DFT results

## Hf₂Zr₂CN₃ (R-3m)
the RPA on formation and cohesion (on r²SCAN's orbitals) results
RPA atomization energy per atom: 7.41 eV per atom

## Ti₆Pt₂CN (R-3)
the RPA on formation and cohesion (on r²SCAN's orbitals) results
RPA atomization energy per atom: 6.11 eV per atom

## Cu3Be (P4/mmm)
the RPA on formation and cohesion (on r²SCAN's orbitals) results
RPA atomization energy per atom: 3.27 eV per atom
RPA formation energy: -0.034 eV per atom

## P₄S₅ (P2₁)
the RPA on formation and cohesion (on r²SCAN's orbitals) results
RPA atomization energy per atom: 3.19 eV per atom
RPA formation energy: -0.19 eV per atom
experiment: formation enthalpy = -72.8 kcal/mol (298 K)

## C15 ZrZn₂ (Fd-3m)
the RPA on formation and cohesion (on r²SCAN's orbitals) results
RPA atomization energy per atom: 3.00 eV per atom

## Mg₂Pt₃Sn₂ (R3m)
the RPA on formation and cohesion (on r²SCAN's orbitals) results
RPA atomization energy per atom: 4.44 eV per atom

## Ba8As5H (C2)
the RPA on formation and cohesion (on r²SCAN's orbitals) results
RPA atomization energy per atom: 3.40 eV per atom

## CaIn₂ (Imma)
the RPA on formation and cohesion (on r²SCAN's orbitals) results
RPA atomization energy per atom: 2.56 eV per atom